Computed values

r²SCAN gives Fe7Co2 (space group P-3m1, #164) an atomic volume of 11.4 Å³/atom.

r²SCAN gives chalcopyrite CdSiAs2 (space group I-42d) an electron band mass of 0.08 m_0.

r²SCAN predicts that URuH5 (space group Immm, #71) has a shortest Ru–H bond length of 1.69 Å and a shortest U–H bond length of 2.37 Å.

r²SCAN gives HfZrTiNi2Pd2As4 (space group Pm, #6) an atomic volume of 16.5 Å³/atom.

PET-OMat-S (machine-learned potential) predicts that HfTiPd2W2 (space group Imm2, #44) (+1.5% uniaxial strain along [010]) has a softest optical mode frequency at q = 0 (negative if unstable) of -26.78 cm⁻¹.

r²SCAN with HSE06 band edges predicts that a N-for-O substitution (N_O) in anhydrite (CaSO4) (space group Cmcm, #63) (site 8g at 0.17 0.51 0.25, in the growth that favours it most) (remark: further charges may be stable) has a formation energy at the VBM for charge state 0 of 3.47 eV and a formation energy at the VBM for charge state -1 of 6.54 eV.

r²SCAN shifted to the HSE06 gap gives BiGaWO6 (space group P-31c) an index of refraction at 589 nm for light polarized perpendicular to the c-axis of 2.48 and a refractive index n in the crystallographic c direction at λ = 589 nm of 2.53.

r²SCAN+U gives La2CrO5 (space group Pnma) an electron effective mass m_n* (density of states) of 16 m_0, a conduction band effective density of states N_c at room temperature of 1.6e+21 per cm³, a gap to the next-higher conduction band in the same spin channel of 0.00 eV, a hole effective mass m_p* of 2.7 m_0, a hole DOS mass m_dh of 14 m_0 and a N_v at room temperature of 1.3e+21 per cm³.